Calculated properties

| compound | symmetry | system | functional | remark | result |
|---|---|---|---|---|---|
| Sc10C3Sb4 | No. 139 | - | r2SCAN | - | average Bader volume of Sc 11.7 Å^3; average Bader volume of C 17.1 Å^3; average Bader volume of Sb 40.4 Å^3 |
| CoCu2Ag2 | No. 156 | at 16 GPa | HISS | - | computed band-gap energy 0.0 eV |
| Al2TiCl8 | No. 14 | - | r2SCAN+U+rVV10 | - | hydrostatic pressure coefficient of the energy gap -52.9 meV/GPa; computed band gap volume deformation potential 0.57 eV; computed hydrostatic deformation potential of the lowest direct gap (dE/d ln V) 0.58 eV; logarithmic volume derivative of the magnetic moment 0.00; incompressibility K 10.9 GPa |
| Nb2MnCo3 | No. 166 | - | r2SCAN | - | maximum spin moment within an atomic sphere 2.71 μ_B |
| YP3O9 (yttrium polyphosphate) | No. 11 | (100) face, O-terminated, with 5 O beneath, from the bulk band edges | r2SCAN | - | surface ionization energy 8.6 eV |
| C4H4BrN2NaO3 | C2/c | - | r2SCAN+rVV10 | - | elastic modulus c11 49.3 GPa; elastic modulus c12 17.8 GPa; elastic modulus c13 22.0 GPa; elastic modulus c22 24.7 GPa; elastic modulus c23 13.8 GPa; elastic modulus c33 49.2 GPa |
| ScZr2N3 | No. 164 | - | HSE06 | - | computed band-gap energy 0.0 eV |
| Cu2AlBSe4 | I-4 | - | SevenNet-l3i5+D3(BJ) (machine-learned potential) | without LO-TO splitting | highest optical phonon frequency at Γ 560 1/cm |